## (10-1) BaV3O8 surface (P2_1/m), O termination above V, O, 2 O and VO2, from the bulk band edges
HSE results
surface electron affinity: 5.11 eV

## (010) Cd2HgSe2Te surface (Cm), 6.6 Å film
GGA-PBEsol results
surface electron affinity: 4.17 eV

## (001) NbS2Cl2 surface (C2/m), S termination above 2 Cl, S and 2 Nb, from the bulk band edges
r2SCAN+rVV10 results
surface electron affinity: 4.10 eV

## GaBNP (C2/m), sheet, 2 layers
HISS+SOC results
surface electron affinity: 3.61 eV

## (101) CsYMo2O8 surface (P2/c), O termination above O and 2 O, from the bulk band edges
r²SCAN results
surface electron affinity: 3.88 eV

## (101) zircon-type thorium germanate surface, Th termination above 2 O, from the bulk band edges
r²SCAN results
surface electron affinity: 0.63 eV

## ZrSnS4 (C2/m), sheet, 2 layers
DFT-LDA results
surface electron affinity: 5.69 eV

## (11-20) ZnGaAsS surface (R3m), 5.9 Å film
HSE results
surface electron affinity: 4.08 eV

## Sc2O3 (R-3c), (01-12) surface, ending in O over Sc, from the bulk band edges
r²SCAN results
surface electron affinity: 1.22 eV

## (110) Tl2ReCl2Br4 surface (C2/m), 5.7 Å film
HSE results
remark: not the ground state
surface electron affinity: 4.22 eV

## Zn2Ge3O8 (C2/m), (100) surface, 4.8 Å film
GGA-PBEsol results
surface electron affinity: 3.61 eV

## (11-20) C12H24INaO6 surface (R-3), half a plane of H6C2 termination above C, from the bulk band edges
r2SCAN+rVV10 results
surface electron affinity: -0.44 eV

## (010) PbSnSTe surface (Cm), 4.3 Å film
r²SCAN results
surface electron affinity: 3.34 eV

## (010) ordered In0.5Ga0.5P0.5Sb0.5 surface (Cm), 8.5 Å film
MS-B86bl results
surface electron affinity: 3.72 eV

## (101) Sr2CoN2 surface (I4/mmm), Sr termination above N, from the bulk band edges
HSE results
surface electron affinity: 0.41 eV

## Ag2NiGaF8 (Cmmm), (010) surface, 3.7 Å film
HSE results
remark: doubtful
surface electron affinity: 7.79 eV

## (10-10) Mg2CdO3 surface (P-3m1), O (out of MgO) termination above Mg (out of MgO) and CdO, from the bulk band edges
HSE results
surface electron affinity: 5.16 eV

## (110) K3H5P4O14 surface (C2/c), H (out of KHPO2) termination above half a plane of O, HPO, K, O, O, O, half a plane of O, HPO, KPO2 (out of KHPO2) and O, from the bulk band edges
r²SCAN results
surface electron affinity: 0.61 eV

## (010) Ba3MgGe2 surface (Ibam), 7.7 Å film
r²SCAN results
surface electron affinity: 1.63 eV

## (010) ordered InP0.2As0.6Sb0.2 surface (Imm2), 8.7 Å film
GGA-PBEsol results
surface electron affinity: 4.04 eV

## (11-20) ordered Hg0.25Zn0.75S surface (P3m1), 5.8 Å film
HISS results
surface electron affinity: 3.50 eV

## (11-3) ordered Cd0.5Zn0.5Te surface (Cm), CdZnTe2 termination above CdZnTe2, from the bulk band edges
r2SCAN+rVV10 results
surface electron affinity: 4.03 eV

## Li8TaNb7O24 (R3), (10-10) surface, ending in 4 O over Li4TaNb3O4, from the bulk band edges
r²SCAN results
surface electron affinity: 3.71 eV

## ordered HfSTe0.5Se0.5, sheet
MS2 results
electron affinity: 4.95 eV

## (11-1) C4H8K2N4NiO10 surface (P2_1/c), O (out of CHON) termination above half a plane of C2O2, H2O2, KHO2N, C, CHN (out of CHON) and KHO, from the bulk band edges
r2SCAN+U+rVV10 results
surface electron affinity: 2.62 eV

## (001) CaFe2O4-type BaGd2O4 surface, O termination above O and Ba, from the bulk band edges
r²SCAN results
surface electron affinity: 1.26 eV

## (101) chalcopyrite copper aluminum diselenide surface (I-42d), Cu termination above Se and Cu, from the bulk band edges
r²SCAN results
surface electron affinity: 3.66 eV

## (311) spinel cadmium ferrite surface (Fd-3m), half a plane of O termination above Fe, from the bulk band edges
HSE results
surface electron affinity: 3.93 eV

## (101) Ba2Mn2OSe2F2 surface (I4/mmm), MnO termination above Ba, from the bulk band edges
r²SCAN results
surface electron affinity: 1.60 eV

## (10-1) Ta12MoO33 surface (C2), O termination above half a plane of Ta, half a plane of O, O (out of 3 O), half a plane of Ta, 2 O (out of 3 O), half a plane of O, half a plane of Ta and O, from the bulk band edges
r²SCAN results
surface electron affinity: 3.28 eV

## (010) orthorhombic zinc silicon nitride surface, N termination above ZnSi, from the bulk band edges
r²SCAN results
surface electron affinity: 2.67 eV

## InPO4 (I-4), (100) surface, 5.2 Å film
BEEF-vdW results
surface electron affinity: 5.33 eV